Calculated properties

Formula & Symmetry & Theory & Mean polar LO phonon energy [meV] \\
\hline
SrPdWO6 & P312, no. 149 & r²SCAN & 51 \\